Computed values

Within r2SCAN+rVV10, Mo3 Se3 Te5 V1 (P3m1, trigonal) is found to have a volume of the conventional unit cell of 286.2 Å³ and a number of formula units Z of 1.